With r2SCAN, we obtain for orthorhombic Ga<sub>2</sub>LaRh (Cmcm, No. 63) an energy above the hull (EAH) of 56 meV/atom, a cohesive energy (E<sub>coh</sub>) of 4.58 eV/atom, a DOS at the Fermi level of 0.51 per eV per atom, an unrenormalized Sommerfeld coefficient γ<sub>0</sub> of 4.84 mJ/(mol K²) and a crystal density of 7.88 g/cc.

With PBEsol+DMFT, we obtain for cubic MoTaW<sub>2</sub> (Fm-3m, No. 225) an electronic specific-heat coefficient γ of 3.792 mJ/(mol K²).